DFT results

Compound	Space group	Method	Remark	Highest zone-center phonon frequency [cm-1]	lab value
rock salt stannous telluride	Fm-3m	DFT (r2SCAN)	negative for an imaginary frequency, so the structure is unstable in this method; without LO-TO splitting	-63	zone-centre TO phonon = 3.2 meV (rock salt, 4 K)
CaB2O4	P6/mcc	DFT (r2SCAN)	without LO-TO splitting	1523	-